Simulation summary

At the MACE-MPA-0 (machine-learned potential) level, FeNi8Cu2 [C2/m] shows a B$_0$ of 181 GPa.
At the r2SCAN level, Ni$_2$Ti$_3$Zn$_3$ [P4/mmm] shows a B$_0$ of 127 GPa.
According to r2SCAN, NaSn4(PO4)3 [R3c] has a B$_0$ of 18 GPa.
According to r2SCAN+rVV10, Ru(CO)6(BF4)2 [I4/m] has a B$_0$ of 18 GPa.
According to r2SCAN, BaLu$_2$O$_4$ [Pnma] has a B$_0$ of 135 GPa.
At the HSE06 level, MoPd7 [I4/mmm] shows a B$_0$ of 194 GPa.
According to PBEsol, zinc-blende CuCl [F-43m] has a B$_0$ of 63 GPa. Measurements on it find a bulk modulus of 40 GPa (cubic ZnS type, mean cation polyhedral modulus, equals crystal's by symmetry).
According to r2SCAN, Al$_{11}$LaNi [C2/m] has a B$_0$ of 89 GPa.
According to r2SCAN, Ba$_2$HfNb$_4$O$_9$ [P4/mmm] has a B$_0$ of 191 GPa.
According to r2SCAN+U, La2Cu2Tc3O10 [P21/c] has a B$_0$ of 144 GPa.
At the r2SCAN level, AlCo$_2$Mn [Fm-3m] shows a B$_0$ of 197 GPa.
According to r2SCAN, Ni$_3$Sn$_2$Y [P-62m] has a B$_0$ of 117 GPa.
At the r2SCAN level, Mn$_3$Ni [P6$_3$/mmc] shows a B$_0$ of 113 GPa.
At the r2SCAN level, GeMgRh [P4/nmm] shows a B$_0$ of 107 GPa.
At the PET-MAD-S 1.6 (machine-learned potential) level, IrScTi [P-62m] shows a B$_0$ of 117 GPa.
At the r2SCAN level, Ag$_4$Al$_4$Y$_3$ [Immm] shows a B$_0$ of 82 GPa.